Cs3NpS6Sc2 (space group C2/m) | r2SCAN+rVV10 | cell volume: 650.4 Å³ | number of formula units Z: 2
ScInSiS (space group P3m1) | vdW-DF-cx | unit cell volume: 97.22 Å³ | number of atoms in the cell: 4
CdGa2HfO6 (space group P-6m2) | PBEsol | cell volume V: 126.6 Å³ | number of formula units Z: 1 | volume per atom: 12.66 Å³
AsAu2Ca2Sb (space group P3m1) | r2SCAN | unit cell volume: 143.9 Å³ | number of atoms in the cell: 6 | volume per atom: 23.98 Å³
Cs3F6RbTl2 (space group C2/m) | r2SCAN | cell volume V: 584.6 Å³ | number of formula units Z: 2 | volume per atom: 24.36 Å³
NbSi6TaW (space group Fmm2) | PBEsol | volume of the conventional unit cell: 505.9 Å³ | number of atoms in the cell: 36
NbS (space group P-6m2) | LDA | volume of the unit cell: 29.68 Å³ | number of atoms in the cell: 2
Ca2Ga4SnGe (space group Cmmm) | PBEsol | cell volume V: 327.8 Å³ | number of formula units Z: 2
BaReF6 (space group R-3m) | PBEsol | unit cell volume (hexagonal axes, Z = 3): 353.6 Å³
GaSeSi (space group R-3m) | r2SCAN+rVV10 | unit cell volume (hexagonal axes, Z = 6): 416.9 Å³
InS2Ta (space group P-6m2) | PET-OMat-S (machine-learned potential) | unit-cell volume (4 atoms): 85.79 Å³
YAlGe (space group Cmcm) | SevenNet-l3i5 (machine-learned potential) | volume of the conventional unit cell (Z = 4): 247.1 Å³
CsRbF2 (space group R-3m) | PBE | unit cell volume (hexagonal axes): 312.8 Å³ | number of atoms in the cell: 12
In3Zn2 (space group P4/mbm) | MACE-MPA-0 (machine-learned potential) (remark: doubtful: it relaxed to a cell whose proportions differ from the given one's by over 8%) | unit-cell volume (10 atoms): 227.8 Å³
Ca2LaP2 (space group R-3m) | rVV10 | unit-cell volume (hexagonal axes, 15 atoms): 485.4 Å³ | volume per atom: 32.36 Å³
K2Pu3S6 (space group C2/m) | r2SCAN+rVV10 | volume of the unit cell (Z = 2): 630.5 Å³